Calculated properties

| crystal | space group | system | theory | remark | WF [eV] |
|---|---|---|---|---|---|
| Sr5Sn2 | - | (001) film, about 8 Å thick, with In for the outermost Sn | LDA | - | 2.1 |
| TmMo6Se8 | R-3 | (01-12) surface, ending in Se over Se and Mo | r2SCAN | - | 5.1 |
| RhAs3 | Im-3 | (211) surface, ending in As over half a plane of Rh and As | r2SCAN | - | 4.8 |
| InSb2Se | - | sheet | optB86b-vdW | doubtful | 5.4 |
| Ga2MoTa3C2(11-20) slab | P3m1 | 7.7 Å thick film | AM05 | - | 3.6 |
| YZr2Ga | Cmcm | (110) surface, 4.2 Å film | PBEsol | - | 3.2 |
| AlWB(170) slab | Cmcm | - | r2SCAN | - | 4.4 |
| FeMnCaP2(101) slab | I-4m2 | P-terminated, with Fe beneath | r2SCAN | - | 4.5 |
| MgCaSbI | - | Bi(Ca) center in a sheet, sublattice concentration 1/8 | PBEsol | doubtful | 4.2 |
| Mn2Ga5 | P4/mbm | (100) surface, ending in Mn over Ga | r2SCAN | - | 4.2 |
| CrZrP(001) slab | Pnma | Zr-terminated, with P beneath | r2SCAN | - | 3.4 |
| La2PS(100) slab | P4/mmm | terminated by a half layer of LaS, with LaP beneath | r²SCAN+rVV10 | - | 2.2 |